HSE gives monoclinic Cl8Fe2Pu in C2/m a calculated band gap E_g of 0.63 eV.
r2SCAN+U predicts that orthorhombic sodium tetrachlorocobaltate in Pnma has an EFG tensor eigenvalue V_zz for Co of 0.50 ×10²¹ V/m², a Co-site field-gradient asymmetry parameter of 0.69, a magnitude of C_Q(Co) of 5.13 MHz and a highest nuclear quadrupole resonance frequency of cobalt of 1.04 MHz.
r2SCAN with HSE06 band edges gives a Se vacancy in rhombohedral Ga4HgP4Se in R3m (under the most favorable growth conditions for the defect) (remark: further charges may be stable) a formation energy with the Fermi level at midgap of 0.55 eV.
PBE0 gives a defect pair of Hf-site Ta and H in an interstitial position in polar orthorhombic hafnium oxide in Pca21 (remark: some electrons of Ta_Hf–H_i(-5) may be the host's own; some electrons of Ta_Hf(-4) may be the host's own) an association energy for Ta_Hf′′′′ + H_i′ → (Ta_Hf–H_i)′′′′′ (positive if bound) of 0.10 eV.
r2SCAN with spin–orbit coupling predicts that electrons in hexagonal-diamond Ge in P63/mmc (remark: The undoped crystal's own electrons and holes change the coefficient by 10 μV/K or more up to 10¹⁸ per cm³ at 300 K, up to 10¹⁹ at 600 K and up to 10¹⁹ at 900 K, and the second set's often at heavier doping and lower temperature too. Those values hang on the gap, and on giving electrons and holes the same relaxation time. r2SCAN can close a real gap. HSE06 gives these bands a gap of 0.29 eV) has a max. power factor/τ (T = 300 K) of 23 ×10¹⁰ W/(m K² s), a max. power factor/τ (T = 600 K) of 71 ×10¹⁰ W/(m K² s) and a max. power factor/τ (T = 900 K) of 140 ×10¹⁰ W/(m K² s).
r2SCAN with HSE06 band edges predicts that Cu-site Mg in tetragonal bismuth copper oxyselenide in P4/nmm (under the most favorable growth conditions for the defect) has a formation energy at the VBM for charge state +1 of 1.41 eV and a formation energy at the VBM for charge state 0 of 2.54 eV.
r2SCAN+rVV10 with HSE06 band edges predicts that Pt2B(10-10)/ScAl3N4(010) [wurtzite (11-20)] (remark: this method failed a lab check: a barrier's change between two metals on one substrate) has an n-type Schottky barrier height of 2.28 eV and a p-type Schottky barrier height of 2.76 eV.
r2SCAN+rVV10 with HSE06 band edges gives V2GaC(0001)/As2Te3(100) (remark: this method failed a lab check: a barrier's change between two metals on one substrate) an n-type Schottky barrier height of 0.0359 eV and a p-type Schottky barrier height of 0.629 eV.
r²SCAN gives cubic Ca3Cs4F12Tl in Im-3m an EFG tensor eigenvalue V_zz for Cs of 0.82 ×10²¹ V/m², a Cs-site field-gradient asymmetry parameter of 0.00, a magnitude of C_Q(Cs) of 0.068 MHz, a highest nuclear quadrupole resonance frequency of cesium of 0.015 MHz, an EFG tensor eigenvalue V_zz for Tl of -0.035 ×10²¹ V/m² and a Tl-site field-gradient asymmetry parameter of 0.03.
r2SCAN+rVV10 predicts that orthorhombic Br3FPdRb2 in Amm2 has an energy above hull (E_hull) of 11 meV per atom, an E_coh per atom of 3.23 eV per atom and a D_calc of 4.26 g/cm3.
r²SCAN gives stannite Cu2CdSnS4 in I-42m a D_calc of 4.77 g/cm3, an energy above the lowest-energy combination of other phases of 6 meV per atom and an E_coh per atom of 3.52 eV per atom. In experiments on it, the density is 4.77 g/cm³ (tetragonal, calculated from X-ray cell).
GGA-PBEsol gives cubic BaCuH6Ti in F-43m a heat of formation of -0.03 eV per atom.
r²SCAN predicts that BaRhIn3 in Cmmm has a real part of the dielectric constant at a wavelength of 633 nm of -2.5 and an imaginary part of the dielectric function at 633 nm of 15.
optPBE-vdW predicts that MnRh2Ga in Fm-3m has a near-Fermi-level density of states (DOS, window half-width ≈ 0.4 eV) of 0.620 states/eV per atom, a spin polarization near the Fermi level of 75.03 % and a largest local magnetic moment (spin contribution) of 3.403 μ_B.
r²SCAN gives monoclinic CCa2Fe2Sn2 in C2/m (remark: doubtful: it includes the strain energy of another functional's geometry) a heat of formation of -0.11 eV per atom.
DFT-LDA gives bct tin in I4/mmm a near-Fermi-level density of states (DOS, window half-width ≈ 0.2 eV) of 0.530 states/eV per atom and a ⟨v_F⟩ of 15.19 10⁵ m/s.